Compound  Space group  Theory  Result
Be4 N4 U1  P-3m1  DFT-r2SCAN  volume of the unit cell 76.86 Å³; number of atoms in the cell 9
C1 Fe2 Si2 Tb2  C2/m  DFT-r2SCAN  volume of the unit cell (Z = 2) 214.1 Å³